Compound, Space group, System, Theory, Remark, Result
Sr2Sb2O2S3, C2/m, "(20-1) surface, S termination above Sb", r²SCAN, -, "calculated Eg,surf 1.34 eV"
ZrCu2Al, P63/mmc, -, HSE06, -, calculated Eg 0.0 eV
Mg2Ga, C2/m, -, mBEEF, -, density of states within about 0.2 eV of the Fermi energy 0.330 states/eV per atom
Ac3Si2S8I, C2/c, "S antisite on the Si site (S_Si), Δμ at the growth limit of lowest defect ΔHf", r2SCAN+rVV10 with HSE06 band edges, further charges may be stable, defect formation energy at the valence band maximum (q = -4) 11.45 eV
MgCd4Se5, I-4, holes, r2SCAN+SOC, -, (PF/τ)_max (300 K) 7.5 ×10¹⁰ W/(m K² s); (PF/τ)_max (600 K) 24 ×10¹⁰ W/(m K² s); (PF/τ)_max (900 K) 42 ×10¹⁰ W/(m K² s)
AcOsH5, Cmcm, -, r²SCAN, -, E(VB) − E(VB−1) 0.00 eV
InScAl6N8, P3m1, -, PBEsol, -, Debye characteristic temperature from elastic data 666.6 K
Cs2Tl2HgSe4, P-1, -, r2SCAN+rVV10, -, E_hull 45 meV per atom; crystal binding energy relative to isolated atoms 2.71 eV atom⁻¹; volumetric mass density 6.34 g/cm3; ΔEf with SOC -0.718 eV atom⁻¹